Computed values

When Rh9Te16 in P2/m is calculated with r2SCAN+rVV10, the unit cell volume is 586.8 Å³ and the number of formula units Z is 1.
We ran r2SCAN+U on SrLa3Ti4O12 in P1 and found that its unit cell volume is 249.0 Å³ and its number of atoms in the cell is 20.
We ran r2SCAN+rVV10 on C8H8Cu3I3N6S in P-1 and found that its unit cell volume (Z = 2) is 795.8 Å³.
When Mg2NH in R-3m is calculated with vdW-DF3-opt1, the unit cell volume (hexagonal axes, 12 atoms) is 131.7 Å³ and the volume per atom is 10.98 Å³.
When PbZnF4 in I41/a is calculated with r2SCAN meta-GGA, the unit cell volume is 358.1 Å³ and the number of atoms in the cell is 24.
When Ti2Nb2VFe in C2/m is calculated with DFT (PBEsol), the unit cell volume (12 atoms) is 187.5 Å³.
We ran r2SCAN meta-GGA on Ca3Lu2Sn3O12 in Ia-3d and found that its unit cell volume (Z = 8) is 2290 Å³.
When AlCo in Pnma is calculated with HISS, the unit cell volume is 90.79 Å³ and the number of atoms in the cell is 8.
We ran DFT (PBE) on In4PAs3 in Amm2 and found that its unit cell volume is 461.2 Å³ and its number of formula units Z is 2.
When Rh(BF4)F2 in P21/c is calculated with r2SCAN meta-GGA, the unit cell volume is 372.5 Å³ and the number of atoms in the cell is 32.
When ZrTi2TaN4 in R3m is calculated with r2SCAN meta-GGA, the unit cell volume (hexagonal axes) is 249.7 Å³ and the number of formula units Z is 3.
When BaO in P63/mmc is calculated with DFT (PBEsol), the unit cell volume (Z = 2) is 97.44 Å³.
When Mg2SSe in R-3m is calculated with PET-OMAD-S (machine-learned potential), the unit cell volume (hexagonal axes) is 225.1 Å³ and the number of atoms in the cell is 12.
We ran HSEsol on RhNi2Sn in P4/mmm and found that its unit cell volume (4 atoms) is 52.97 Å³.
When TiGeO4 in Cmmm is calculated with r2SCAN meta-GGA, the unit cell volume (Z = 2) is 118.6 Å³.
We ran r2SCAN meta-GGA on VNi2Ru in P4/mmm and found that its unit cell volume (4 atoms) is 47.08 Å³.
When anatase TiO2 in I41/amd is calculated with DFT (PBEsol), the unit cell volume (12 atoms) is 136.0 Å³.
When fcc Zr is calculated with EAM (force field), the unit cell volume is 93.06 Å³ and the number of atoms in the cell is 4.
When antiperovskite Mn3AgN in Pm-3m is calculated with BEEF-vdW (remark: not the ground state), the unit cell volume is 65.28 Å³ and the number of atoms in the cell is 5.
When ScAu3 in Pmmn is calculated with DFT (PBEsol), the unit cell volume is 139.1 Å³, the number of atoms in the cell is 8 and the volume per atom is 17.38 Å³.
We ran r2SCAN meta-GGA on Tl2SnCl6 in I4/mmm and found that its unit cell volume is 503.4 Å³ and its number of formula units Z is 2.
We ran r2SCAN+rVV10 on C16H18 in P21/c and found that its unit cell volume is 576.0 Å³ and its number of atoms in the cell is 68.
We ran r2SCAN meta-GGA on ZrHfMo in I4mm and found that its unit cell volume is 120.4 Å³ and its number of atoms in the cell is 6.
We ran r2SCAN meta-GGA on Ti2NbCu in P4/mmm and found that its unit cell volume is 63.56 Å³, its number of formula units Z is 1 and its volume per atom is 15.89 Å³.